When KYHgSe$_{3}$ [Cmcm, no. 63] is calculated with r²SCAN+rVV10, the calculated smallest direct gap including spin–orbit coupling (SOC) is 1.60 eV.

When Cs2SeI4 [I4/mmm] (+2.4% biaxial strain in the (001) plane) is calculated with GGA-PBEsol, the minimum optical phonon frequency ω$_{min}$ at the Γ point (imaginary modes negative) is 15.70 1/cm, the average high-frequency dielectric constant is 3.833 and the isotropically averaged refractive index n(λ → ∞) is 1.958.

When CaCuSi$_{2}$ (100) [Cmcm, no. 63] is calculated with r²SCAN, the work function Φ is 3.60 eV.

We ran r²SCAN on Zr$_{2}$BSe [R$\bar{3}$m, no. 166] and found that its unscreened Drude plasma energy is 4.39 eV, its minimum unscreened ħω_p over polarizations is 1.80 eV, its lowest volume plasmon energy E$_{p}$ is 19.09 eV, its interband threshold energy E$_{ib}$ is 0.61 eV, its total solar absorptance of an opaque surface is 55 % and its daylight transmittance of a 10 nm film is 35 %.